Computed values

orthorhombic CsH2AsO4
functional: r2SCAN meta-GGA
NLO coefficient d_powder: 0.53 pm/V
maximum SHG coefficient d for parallel pump and harmonic polarizations: 0.94 pm/V
Miller's ratio: 0.187 pm/V

K3VO2(SO4)2 (P2_1)
functional: r2SCAN meta-GGA
NLO coefficient d_powder: 1.20 pm/V
maximum SHG coefficient d for parallel pump and harmonic polarizations: 2.44 pm/V
Miller's ratio: 0.502 pm/V

hilgenstockite (Ca4O(PO4)2)
functional: r2SCAN meta-GGA
NLO coefficient d_powder: 0.09 pm/V
maximum SHG coefficient d for parallel pump and harmonic polarizations: 0.15 pm/V
Miller's ratio: 0.015 pm/V

C12H6N4O2Zn (Pc)
functional: r2SCAN meta-GGA
NLO coefficient d_powder: 2.08 pm/V
maximum SHG coefficient d for parallel pump and harmonic polarizations: 3.68 pm/V
Miller's ratio: 0.167 pm/V

Ag3Ga2AlSe6 (I-4)
functional: r2SCAN meta-GGA
NLO coefficient d_powder: 28.0 pm/V
maximum SHG coefficient d for parallel pump and harmonic polarizations: 38.3 pm/V
Miller's ratio: 0.122 pm/V